We ran HSE06 on the (001) surface of Sr5TeSe4 (I4/m) (ending in Sr5TeSe4 over Sr5TeSe4, from the bulk band edges) and found that its surface electron affinity is 2.12 eV.

When a vacancy on the S sublattice (V_S) in ordered Mg0.8Hg0.2S (R3m) (3a site (0, 0, 0.95), most favorable growth conditions for the defect) is calculated with r²SCAN with HSE06 band edges (remark: further charges may be stable), the formation energy for EF in the middle of the band gap is 0.85 eV.

When FeSO3 (R-3) (absolute temperature 600 K) is calculated with r²SCAN+U, the median mean free path of heat-carrying phonons is 9.0 nm, the median group velocity vg of the heat carriers is 2.9 km/s and the median heat-carrier lifetime is 2.5 ps.

We ran MACE-MPA-0 (machine-learned potential) on Ba4PtTeI2 (P2/m) and found that its isotropic shear modulus μ (Hill approximation) is 10.05 GPa, its Young's modulus (Voigt–Reuss–Hill average) is 24.69 GPa, its ν (Hill average) is 0.228, its longitudinal acoustic velocity (polycrystalline average) is 2.293 km/s, its S-wave velocity of the polycrystalline material is 1.361 km/s and its θD from elastic constants is 128.0 K.

When Ca8Au2Bi (C2/m) is calculated with r2SCAN (remark: elastically unstable), the C46 is 0.9 GPa.

We ran r2SCAN on Sc6SiTe3Se2 (C2/m) and found that its zz component of the Si electric-field-gradient tensor in its principal axis system is 0.16 ×10²¹ V/m², its (Vxx − Vyy)/Vzz at the Si site is 0.19, its zz component of the Se electric-field-gradient tensor in its principal axis system is -1.76 ×10²¹ V/m² and its (Vxx − Vyy)/Vzz at the Se site is 0.06.

We ran PBEsol on ordered Ag2In0.5Ga0.5 (Cmcm) ((100) biaxial strain, ε = -1.5%) and found that its volume is 17.2 A^3/atom.

When C16H12N2NiO8S4 (P-1) is calculated with r²SCAN+rVV10 shifted to the HSE06 gap, the calculated offset of the absorption onset above the band gap is 0.10 eV, the direct absorption onset at α = 10 μm⁻¹ is 2.83 eV, the α at 589 nm (direct transitions only) is 0.00 per μm and the ideal solar cell efficiency for a 0.5 μm thick absorber with direct absorption only is 8.1 %.

We ran r2SCAN on GdVO4 (I41/amd) and found that its maximum site-projected spin moment is 6.934 μB.

When PtNiGeSi (Pmm2) (at 7.5 GPa) is calculated with HSE06, the lowest zone-center optical phonon frequency (negative if imaginary) is 139.7 cm⁻¹.

When SiGe5 (P6_3mc) is calculated with PBEsol, the lowest zone-center optical phonon frequency (negative if imaginary) is 39.36 cm⁻¹, the κl,avg (300 K) is 35.89 W m-1 K-1, the basal-plane (⊥ c) lattice thermal conductivity at room temperature is 41.62 W m-1 K-1, the lattice thermal conductivity κL along c at room temperature is 24.44 W m-1 K-1 and the κl,avg (300 K, no isotope scattering) is 40.49 W m-1 K-1.

We ran r2SCAN on Mg3Pt2Au (P4/mmm) and found that its DOS at EF with SOC is 0.24 per eV per atom.

When Li2SiAs2 (Ibam) is calculated with r2SCAN, the convex hull distance ΔE_hull is 48 meV per atom, the cohesive energy is 3.21 eV/atom and the ρ is 3.18 g/cm^3.

When Y4CuIn (C2/c) is calculated with r2SCAN, the mean Bader basin volume V_Bader of Y is 22.6 Å^3, the mean Bader basin volume V_Bader of Cu is 30.5 Å^3 and the mean Bader basin volume V_Bader of In is 46.0 Å^3.

When Mg3AlN (Pm-3m) is calculated with r2SCAN, the formation energy from the elements is -0.32 eV/atom.

We ran r2SCAN on Ba3Ir(CN)3 (P63/m) and found that its mn* parallel to the (001) plane is 0.50 mₑ and its electron effective mass along [001] is 1.5 mₑ.